Calculated properties

- SnY2S4 (R-3m, no. 166): r²SCAN magnetic moment 0.00 μB per formula unit
- Mn3KRb2Br9 (R-3m, no. 166): r²SCAN+U+rVV10 net moment 0.00 μB/formula unit
- Ca2MnO3 (P-3m1): PBEsol0 (remark: other calculations of this phase find no net moment) magnetic moment 5.00 μB/formula unit
- Na4RhPu3S8 (R-3m): r²SCAN magnetic moment 15.00 μB/formula unit
- PdCo (Cmmm, no. 65): PBE net magnetic moment 2.20 μB per formula unit
- AlYLaSi (Amm2, no. 38): r²SCAN total magnetic moment 0.54 μB/formula unit
- Ta2Zr3Hf2ZnO16 (P1, no. 1): r²SCAN total magnetic moment per formula unit 0.00 Bohr magnetons
- Al6Fe5 (I4/mmm, no. 139): r²SCAN net moment 0.00 μB/formula unit